DFT results

At the PBEsol+U level, AgZn2InO4 (I-42m) shows a volume of 13.0 Å³/atom.
According to r²SCAN, orthorhombic Y3Zn2In3 (Cmcm, #63) has a volume of 23.9 Å³/atom.
According to WC, rhombohedral YAuS2 (R-3m, #166) has a volume of 26.0 Å³/atom.
At the r²SCAN level, ThCr2Si2-type BaCo2As2 (I4/mmm) shows a volume of 19.8 Å³/atom.